DFT results

As1 P1 Sn1 Zn1 (space group Cc, No. 9) | r2SCAN meta-GGA | conventional cell volume (16 atoms): 382.2 Å³